Computed values

MnFe4Ga (P3m1), (10-12) surface by r2SCAN meta-GGA => surface energy 1.97 J/m2
YPd2As2 (P-3m1) by DFT (PBEsol) => E$_{form}$ -0.82 eV/atom
orthorhombic Gd$_3$GaO$_6$ (Cmc2$_1$) by r2SCAN+U ΔSCF, scaled to measurement => est. first 4f-to-5d transition energy of Ce(III) in absorption 3.00 eV
BaLaF5 (P4/nmm) by HSE06 hybrid DFT => calculated smallest direct band-gap energy E$_g$,dir 8.56 eV, calculated fundamental gap including spin–orbit effects 8.53 eV
Ta2Pt3Se8 (Pbam) by r2SCAN meta-GGA => κ$_L$ along the highest-κ direction at 300 K (r2SCAN, BTE) 17.22 W/m·K
orthorhombic Cu$_2$SnTe$_3$ (Imm2) by r2SCAN+rVV10 (remark: may be too low, without LO-TO splitting) => phonon cutoff frequency 192 cm⁻¹
Na2TlAs (P21/m), (010) surface, 9.1 Å film by HISS+SOC => calculated minimum direct energy gap 0.888 eV
tetragonal EuRuOsP$_2$ (I$\bar{4}$m2) by r2SCAN meta-GGA => C$_{abs}$/V of a small sphere in water (400–700 nm) 16 μm²/μm³, C$_{abs}$/V of a small sphere in water (700–1350 nm) 7.2 μm²/μm³
Ca2AgAl7 (P4mm) by r2SCAN meta-GGA => Ag 4d orbital occupancy per atom 9.7, centroid of the occupied Ag 4d PDOS (E$_F$ = 0) -5.82 eV, Al 3p orbital occupancy per atom 2.4, centroid of the occupied Al 3p PDOS (E$_F$ = 0) -3.19 eV
orthorhombic ZrSnO$_4$ (Cmmm), (110)-oriented surface by r2SCAN+rVV10 => surface energy 1.59 J/m2
C8H8CuN4NaO2Se4 (P21/c) by r2SCAN+rVV10 => E$_{form}$ -0.20 eV/atom
orthorhombic Dy$_3$Pd$_2$In$_3$ (Cmcm) by r2SCAN+rVV10 => elastic shear modulus 23 GPa, Young's modulus of elasticity 63 GPa